When Ba6Te3SeS2 (C2/m) is calculated with r2SCAN+rVV10, the electron effective mass is 0.41 m_0.

When Sn4TeSe3 (P213) is calculated with r2SCAN+rVV10, the G is 14 GPa and the modulus of elasticity in tension is 35 GPa.

We ran DFT-r2SCAN on BaMg3Sn2 (C2/m) and found that its N(EF) is 0.24 per eV per atom.

We ran DFT-HSE06 on In₂Al₂AsSb₃ (P3m1) and found that its computed electronic band gap is 0.39 eV.

When BaTe₆ (P2₁/m) is calculated with r2SCAN+rVV10, the n(Ba 5p) per atom summed over filled states is 6.0, the centroid of the occupied Ba 5p PDOS (EF = 0) is -13.51 eV, the n(Te 5s) per atom summed over filled states is 1.9, the centroid of the occupied Te 5s PDOS (EF = 0) is -11.09 eV, the n(Te 5p) per atom summed over filled states is 4.3 and the centroid of the occupied Te 5p PDOS (EF = 0) is -2.70 eV.

We ran r2SCAN with HSE06 band edges on a hydrogen interstitial defect (Hᵢ) in Ta₂Pt₃Se₈ (Pbam) (Δμ at the growth limit of lowest defect ΔHf) and found that its defect formation energy at mid-gap is 0.74 eV.

We ran DFT-HSE06 on a Ge-on-Er antisite defect in tetragonal Er2Ge2O7 (remark: 4f levels left out) and found that its (-/+) thermodynamic transition level above the valence band edge is 3.38 eV and its (-/+) thermodynamic transition level below the conduction band edge is 2.39 eV.

When pyrite-type NiSe₂ is calculated with PBE+D3 (remark: D3 may have made this false), the formation energy from the elements is -0.30 eV/atom. Experimentally, NiSe2 (Pa-3) has a formation enthalpy of -108.78 kJ/mol.

When HfCuGe (I4/mmm) is calculated with HSE06+SOC, the undoped electrical conductivity over relaxation time along the a axis at 300 K is 470 ×10¹⁸ per Ω m s, the undoped electrical conductivity over relaxation time along the a axis at 600 K is 470 ×10¹⁸ per Ω m s, the undoped electrical conductivity over relaxation time along the a axis at 900 K is 470 ×10¹⁸ per Ω m s, the σcc/τ at zero doping and T = 300 K is 320 ×10¹⁸ per Ω m s, the σcc/τ at zero doping and T = 600 K is 320 ×10¹⁸ per Ω m s and the σcc/τ at zero doping and T = 900 K is 320 ×10¹⁸ per Ω m s.

When MgIn₂As₂ (P6₃/mmc) is calculated with DFT-r2SCAN, the maximum ρλ over the transport axes is 143 ×10⁻¹⁶ Ω m².

When YIn(PO4)2 (I-4m2) is calculated with DFT-r2SCAN (remark: signs depend on the cell's orientation), the piezoelectric matrix element e15 (stress-charge form) is 0.21 C/m² and the piezoelectric matrix element e31 (stress-charge form) is 0.05 C/m².

We ran DFT-r2SCAN on Co₉Ge (R32) and found that its formation energy from the elements is 0.08 eV/atom.